DFT results

| crystal | symmetry | case | functional | remark | substitution energy [eV] |
|---|---|---|---|---|---|
| tetragonal SnTiZr2 | P4/mmm | Hf_Zr defect, 1-in-16 replacement | r²SCAN | - | 0.2 |
| rhombohedral Al5Ga3P2As6 | R3m | Mg_Al defect (site 4 of 5), 1-in-15 replacement | r²SCAN | - | 1.0 |
| tetragonal MnCsF4 | P4/n | Zn_Mn defect, 1-in-4 replacement | LDA | doubtful: it includes the strain energy of another functional's geometry | 1.0 |
| tetragonal SnGe | P-4m2 | Sb_Ge defect (next to 2 Ge and 2 Sn), 1-in-16 replacement | BEEF-vdW | - | 0.1 |